| Compound | Space group | Case | Theory | Result |
|---|---|---|---|---|
| rutile-type ruthenium(IV) oxide | - | (001) plane strained biaxially by -3%, remaining dimensions unchanged | r2SCAN | nearest-neighbor distance averaged over all atoms 1.889 Å; min. O–1NN distance 1.889 Å; distance from oxygen to the furthest atom in its first coordination sphere 1.957 Å |
| tetragonal LaOCl | P4/nmm | holes | HSE06 + SOC | maximum power factor divided by relaxation time at 300 K 24 ×10¹⁰ W/(m K² s); maximum power factor divided by relaxation time at 600 K 46 ×10¹⁰ W/(m K² s); maximum power factor divided by relaxation time at 900 K 58 ×10¹⁰ W/(m K² s) |
| BaPt2Sn | Pmmn | (001) facet | r2SCAN | E_surf 0.5 J m⁻² |
| Cu2HgSnS2Se2 | P1 | pressurized to 2 GPa | r2SCAN | computed band gap 0.0 eV |
| CoAg5 | P4/mmm | - | PBEsol | minimum optical phonon frequency ω_min at the Γ point (imaginary modes negative) 59.58 cm^-1 |
| La2Pd5Pt5 | Pmmm | - | r2SCAN | formation enthalpy -0.7 eV atom⁻¹ |
| Y3Mg2VS8 | R-3m | 600 K | r2SCAN | median free path of the heat carriers 46 nm; thermal-conductivity-weighted median phonon group velocity 2.9 km s⁻¹; median lifetime of the phonons responsible for heat conduction 13 ps |
| Sc2CoPd | P4/mmm | - | r2SCAN | EFG V_zz (Sc) -0.34 ×10²¹ V/m²; (V_xx − V_yy)/V_zz at the Sc site 0.24; magnitude of C_Q(Sc) 1.83 MHz; highest nuclear quadrupole resonance frequency of scandium 0.391 MHz; EFG V_zz (Co) -1.45 ×10²¹ V/m²; (V_xx − V_yy)/V_zz at the Co site 0.00 |
| HfPd5Sn | P4/mmm | 119Sn Mössbauer spectrum | r2SCAN | Sn Mössbauer shift δ (w.r.t. CaSnO3 or SnO2) 1.63 mm/s; Sn quadrupole splitting 0.34 mm/s; EFG V_zz (Sn) -4.14 ×10²¹ V/m²; (V_xx − V_yy)/V_zz at the Sn site 0.00 |
| ZrTi6Mo2 | P-3m1 | - | r2SCAN | formation enthalpy 0.0 eV atom⁻¹ |
| CsHoZnTe3 | Cmcm | - | r2SCAN+rVV10 | √⟨u_a²⟩ of Zn at 298 K 0.129 Å; b-axis RMS displacement of Zn at 298 K 0.146 Å; rms thermal displacement of Zn atoms parallel to c at 298 K 0.117 Å; √⟨u_a²⟩ of Te at 298 K 0.110 Å; b-axis RMS displacement of Te at 298 K 0.121 Å; rms thermal displacement of Te atoms parallel to c at 298 K 0.111 Å |
| ordered Ba3In0.5Ga0.5O5 | I-42m | (001) biaxial strain, ε = -1.5% | r2SCAN | out-of-plane strain normal to (001) 1.295 % |
| BaHg | Pm-3m | (110) facet, BaHg termination above BaHg | r2SCAN | direction-averaged surface stress (tensile positive) 0.4 N/m |
| PdGeBi | C2/m | - | r2SCAN | reflectance at a wavelength of 450 nm 61 %; reflectance at a wavelength of 550 nm 65 %; reflectance at a wavelength of 633 nm 64 %; reflectance at a wavelength of 650 nm 63 % |
| Sc2Au3In | P-3m1 | - | r2SCAN | bulk modulus K 107 GPa |
| MgScAg2 | P4/mmm | in the unit cell of MgYAg2 | PBEsol | N(E) within ~0.2 eV of E_F 0.621 states/eV per atom; ⟨v_F⟩ 5.334 10⁵ m/s; Hill-averaged shear modulus G_H 23.63 GPa; Hill-averaged Young's modulus 60.53 GPa; C11 61.87 GPa; C12 37.69 GPa |